Calculated properties

| Formula | Space group | Functional | Volume of the unit cell (Z = 8) [Å³] |
|---|---|---|---|
| Ca2Pd2Si | Fdd2 | r2SCAN | 838.4 |